DFT-HSE06 predicts that interstitial Sr in SrMg2Sb2 (P-3m1) (remark: further charges may be stable) has a transition level ε(+1/+2) measured from the VBM of 1.41 eV, a transition level ε(+1/+2) measured down from the CBM of 0.09 eV, a transition level ε(0/+1) measured from the VBM of 1.48 eV and a donor ionization energy (0/+1) of 0.02 eV.
r²SCAN with HSE06 band edges predicts that lithium at the zinc position in BaZn$_{2}$Si$_{2}$O$_{7}$ (Cmcm) (remark: further charges may be stable) has an acceptor ionization energy (−1/0) of 1.45 eV and a transition level ε(−1/0) measured down from the CBM of 3.82 eV.